Zn4Sb2Te3 (space group I41/amd) | r2SCAN+rVV10 | unit cell volume (36 atoms) 1037 Å³
Sn4Ge3C (space group P-43m) | PBEsol | cell volume (Z = 1) 199.0 Å³
In10AlGaP12 (space group Cm) | PET-OMat-S (machine-learned potential) | unit cell volume (Z = 2) 1220 Å³ | volume per atom 25.42 Å³
K2PdBr4 (dipotassium tetrabromopalladate) (space group I4/mmm) | PBE | cell volume V 464.2 Å³ | number of formula units Z 2
Mg4CuSe5 (space group Immm) | PBEsol | conventional cell volume (20 atoms) 389.0 Å³
Sr5Cr2BiO10 (space group I4/mmm) | PBE+U | unit cell volume (Z = 2) 522.7 Å³
AgGa3 (space group R-3m) | r2SCAN | cell volume (hexagonal axes) 209.0 Å³ | number of formula units Z 3
Ca4N2ClI (space group R-3m) | HSE06 | unit cell volume (hexagonal axes) 501.7 Å³ | number of atoms in the cell 24